Calculated properties

r²SCAN0 gives AlC3Ta4 MAX phase a unit-cell volume (Z = 2) of 200.6 Å³.

DFT (PBEsol) gives Ga2AlSb2As (C2221) a unit-cell volume of 637.7 Å³ and a number of formula units Z of 4.

MACE-MPA-0 (machine-learned potential) gives Au3B2Yb (P6/mmm) (remark: doubtful: it relaxed to a cell whose proportions differ from the given one's by over 8%) a unit-cell volume of 96.52 Å³ and a number of atoms in the cell of 6.

HSE06 hybrid DFT predicts that CuMgSe4Zn2 (I-42m) has a unit-cell volume of 373.3 Å³ and a number of atoms in the cell of 16.

PET-OMAD-S (machine-learned potential) predicts that A15 SbTa3 has a unit-cell volume of 143.8 Å³ and a number of atoms in the cell of 8.

PET-OMAD-S+D3(BJ) (machine-learned potential) gives Sr2IrVO6 (I4/m) a unit-cell volume of 226.2 Å³ and a number of formula units Z of 2.

SevenNet-0 (machine-learned potential) predicts that CdHg5Se6 (P1) has a unit-cell volume (12 atoms) of 345.5 Å³.

r2SCAN meta-GGA predicts that MnMo4W3 (Im-3m) has a unit-cell volume (16 atoms) of 247.5 Å³.

AM05 predicts that CdS2Zn (P-4m2) has a unit-cell volume of 89.28 Å³ and a number of atoms in the cell of 4.

DFT-LDA gives Br2CrGaS2 (Pmm2) a unit-cell volume (6 atoms) of 129.5 Å³.

MACE-MPA-0+D3(BJ) (machine-learned potential) predicts that GeMg2O4Zn (Pmm2) has a unit-cell volume (Z = 1) of 88.34 Å³.

r2SCAN meta-GGA predicts that Cu3PSSe3 (Cm) has a unit-cell volume of 313.0 Å³, a number of atoms in the cell of 16 and a volume per atom of 19.56 Å³.